First-principles data

CsRbAgBi (space group P21/m) was studied in revM11, where its calculated band-gap energy equals 4.7 eV. Within r2SCAN+D3(BJ), SbAlO$_{3}$ (space group R3m, rhombohedral) is found to have a calculated band-gap energy of 3.6 eV. In3Ga4AlAs8 (space group Pm) (+1% biaxial strain in the (010) plane) was studied in DFT (LDA), where its calculated band-gap energy equals 0.0 eV. Within hybrid DFT (HSE06), BiMg2FeO6 (space group R3) is found to have a calculated band-gap energy of 2.6 eV. Within RS-DDH, calcium metavanadate (CaV$_{2}$O$_{6}$) (space group C2/m, monoclinic) ((001) in-plane biaxial strain of -4.5%) is found to have a calculated band-gap energy of 5.5 eV. Within DFT (r2SCAN), ScGaAlN$_{3}$ (space group Imm2, orthorhombic) (uniaxial strain ∥ [010]: +1.5%, transverse dimensions constant) is found to have a calculated band-gap energy of 2.1 eV.